First-principles data

Within r²SCAN, La2MgGaS5 [Cmc2_1, orthorhombic] is found to have an avg. Bader charge (La) of 1.84 e, an avg. Bader charge (Mg) of 1.70 e, an avg. Bader charge (Ga) of 1.17 e and an avg. Bader charge (S) of -1.31 e.
Within r²SCAN, Ni2CuGa [Fm-3m, cubic] is found to have an avg. Bader charge (Ni) of -0.19 e, an avg. Bader charge (Cu) of 0.02 e and an avg. Bader charge (Ga) of 0.36 e.
LaAu2 [P6/mmm, hexagonal] was studied in r²SCAN, where its avg. Bader charge (La) equals 1.67 e and its avg. Bader charge (Au) equals -0.84 e.
Ga3AlCl6 [Cmc2_1, orthorhombic] was studied in r2SCAN+rVV10, where its avg. Bader charge (Ga) equals 0.75 e, its avg. Bader charge (Al) equals 2.46 e and its avg. Bader charge (Cl) equals -0.79 e.
Within r²SCAN, MnPd5Ga [P4/mmm] is found to have an avg. Bader charge (Mn) of 0.98 e, an avg. Bader charge (Pd) of -0.33 e and an avg. Bader charge (Ga) of 0.67 e.
C32H36N2 [P-1, triclinic] was studied in r2SCAN+rVV10, where its avg. Bader charge (C) equals 0.05 e, its avg. Bader charge (H) equals 0.02 e and its avg. Bader charge (N) equals -1.17 e.
C14H10ClN3Pt [C2/c, monoclinic] was studied in r2SCAN+rVV10, where its avg. Bader charge (Pt) equals 0.79 e, its avg. Bader charge (C) equals 0.19 e, its avg. Bader charge (N) equals -1.24 e, its avg. Bader charge (H) equals 0.08 e and its avg. Bader charge (Cl) equals -0.62 e.
Sc3Pt2 [R-3, rhombohedral] was studied in r²SCAN, where its avg. Bader charge (Sc) equals 1.58 e and its avg. Bader charge (Pt) equals -2.37 e.